HSE06 predicts that PbCd6O8 in Fm-3m has a calculated min. direct gap of 1.29 eV, a calculated band gap with SOC of 1.28 eV, a density ρ of 8.02 g cm⁻³ and a ΔE vs. competing phases of 17 meV/atom.
GFN1-xTB (tight binding) gives GeSi6C in P3m1 (+1% biaxial strain in the (0001) plane) a wavenumber of the lowest-lying optical phonon at the Brillouin zone centre (negative if imaginary) of 17.93 cm⁻¹.
SCAN gives RaMnTeO$_{6}$ in P312, trigonal (under an applied pressure of 4 GPa) a directional harmonic mean hole mass ⟨1/m$_{h}$*⟩⁻¹ of 2.425 m0 and a largest atomic spin magnetic moment of 2.702 Bohr magnetons.
r2SCAN+rVV10 gives Cs$_{2}$HgS$_{2}$ in C2/m, monoclinic a density ρ of 4.23 g cm⁻³, a ΔE vs. competing phases of 30 meV/atom and a cohesive energy of the solid of 2.71 eV/atom.